We ran r2SCAN+rVV10 on a neutral Ga vacancy in Ca₂PdGa intermetallic in R3m (under gallium-rich conditions) and found that its defect formation energy without geometry optimisation is 1.55 eV. When a neutral As vacancy in As₂La₄SeSi in P2/m (1g position, fractional coordinates 0.5, 0, 0.5, As-rich chemical potential) is calculated with r2SCAN+rVV10, the defect formation energy without geometry optimisation is 3.90 eV. When a neutral Ho vacancy in holmium rhenium boride Ho₃ReB₇ in Cmcm (4c position, (x, y, z) = (0, 0.24, 0.25), holmium-rich environment) is calculated with r2SCAN meta-GGA, the defect formation energy without geometry optimisation is 5.32 eV and the ΔM_tot (excluding 4f moments) is 0.0 Bohr magnetons. When a neutral Ir vacancy in iridium tantalum oxide IrTaO₄ in I4₁md (under iridium-rich conditions) is calculated with r2SCAN meta-GGA, the defect formation energy without geometry optimisation is 2.79 eV. When a neutral Ca vacancy in CaAl2O4 in P21/m (Ca-rich) is calculated with r2SCAN meta-GGA, the defect formation energy without geometry optimisation is 11.23 eV. We ran r2SCAN meta-GGA on a neutral O vacancy in Ca3In2Si3O12 in Ia-3d (O-rich) and found that its defect formation energy without geometry optimisation is 6.15 eV and its total moment difference (final − initial) is 0.0 Bohr magnetons. When a neutral Zn vacancy in NiZnSn intermetallic in F4̄3m (under zinc-rich conditions) is calculated with r2SCAN meta-GGA (remark: ends as Ni on Zn's site beside a vacancy of Ni), the defect formation energy without geometry optimisation is 1.56 eV and the total moment difference (final − initial) is 0.0 Bohr magnetons. We ran r2SCAN meta-GGA on a neutral Ta vacancy in tantalum boride Ta₃B₄ in Immm (2a position, fractional coordinates 0, 0, 0, tantalum-rich environment) and found that its defect formation energy without geometry optimisation is 2.57 eV and its total moment difference (final − initial) is 0.0 Bohr magnetons. When a neutral Ag vacancy in Ag₂O₄SiZn in I4̄ (2c position, (x, y, z) = (0, 0.5, 0.25), silver-rich environment) is calculated with r2SCAN meta-GGA, the defect formation energy without geometry optimisation is 1.28 eV and the total moment difference (final − initial) is 0.9 Bohr magnetons. We ran r2SCAN+rVV10 on a neutral Te vacancy in ordered Mg₀.₇₅Cd₀.₂₅Te in P4̄3m (under tellurium-rich conditions) and found that its defect formation energy without geometry optimisation is 4.31 eV and its total moment difference (final − initial) is 0.0 Bohr magnetons. We ran r2SCAN+rVV10 on a neutral In vacancy in 2H-indium arsenide (under indium-rich conditions) (remark: ends as As on In's site beside a vacancy of As) and found that its defect formation energy without geometry optimisation is 4.16 eV. When a neutral S vacancy in ordered CdTe₀.₂S₀.₈ in I4̄m2 (sulfur-rich environment, lattice site 4f at (x, y, z) = (0, 0.5, 0.64)) is calculated with r2SCAN+rVV10, the defect formation energy without geometry optimisation is 3.73 eV and the total moment difference (final − initial) is 0.0 Bohr magnetons. We ran r2SCAN meta-GGA on a neutral vanadium vacancy in C40 vanadium disilicide (under vanadium-rich conditions) and found that its defect formation energy without geometry optimisation is 3.59 eV. When a neutral S vacancy in 3R-WS2 in R3m (site 3a at 0 0 0.25, S-rich) is calculated with r2SCAN+rVV10, the defect formation energy without geometry optimisation is 3.46 eV and the total moment difference (final − initial) is 0.0 Bohr magnetons. We ran r2SCAN meta-GGA on a neutral B vacancy in AlB₄BiGa₂O₁₂ in C2 (4c position, (x, y, z) = (0.22, 0.28, 0.06), boron-rich environment) and found that its defect formation energy without geometry optimisation is 11.25 eV and its total moment difference (final − initial) is 1 Bohr magnetons. We ran r2SCAN meta-GGA on a neutral Nb vacancy in niobium aluminum nitride Nb₃Al₂N in P4₁32 (under niobium-rich conditions) and found that its defect formation energy without geometry optimisation is 3.19 eV and its total moment difference (final − initial) is 0.0 Bohr magnetons. When a neutral Cu vacancy in yttrium copper oxide Y₂Cu₂O₅ in Pnma (4c position, (x, y, z) = (0.41, 0.25, 0.88), copper-rich environment) is calculated with r2SCAN meta-GGA, the defect formation energy without geometry optimisation is 3.81 eV. When a neutral Al vacancy in SrCo₂Al₉ intermetallic in P6/mmm (Al-rich growth, Wyckoff site 6m at (0.22, 0.43, 0.5)) is calculated with r2SCAN meta-GGA, the defect formation energy without geometry optimisation is 2.58 eV and the total moment difference (final − initial) is 0.0 Bohr magnetons. When a neutral Zr vacancy in zirconium tantalum carbide Zr₄Ta₂C₅ in C2/m (under zirconium-rich conditions) is calculated with r2SCAN meta-GGA, the defect formation energy without geometry optimisation is 6.48 eV and the total moment difference (final − initial) is 0.0 Bohr magnetons. When a neutral B vacancy in tantalum boride Ta₅B₆ in Cmmm (under B-rich conditions, 4j site with fractional coordinates 0, 0.46, 0.5) is calculated with r2SCAN meta-GGA, the defect formation energy without geometry optimisation is 1.02 eV and the total moment difference (final − initial) is 0.0 Bohr magnetons. We ran r2SCAN meta-GGA on a neutral F vacancy in lanthanum fluorosulfide in P4/nmm (under fluorine-rich conditions) and found that its defect formation energy without geometry optimisation is 6.38 eV. When a neutral La vacancy in LaYPd₂Ga₂ intermetallic in P3̄m1 (under lanthanum-rich conditions) is calculated with r2SCAN meta-GGA, the defect formation energy without geometry optimisation is 3.98 eV and the total moment difference (final − initial) is 0.0 Bohr magnetons. We ran r2SCAN+rVV10 on a neutral S vacancy in platinum disulfide in R3̄m (under sulfur-rich conditions) and found that its defect formation energy without geometry optimisation is 2.24 eV and its total moment difference (final − initial) is 0.0 Bohr magnetons. When a neutral O vacancy in gittinsite (CaO₇Si₂Zr) (2b site (0, 0.23, 0.5), under O-rich conditions) is calculated with r2SCAN meta-GGA, the defect formation energy without geometry optimisation is 6.74 eV and the total moment difference (final − initial) is 0.0 Bohr magnetons.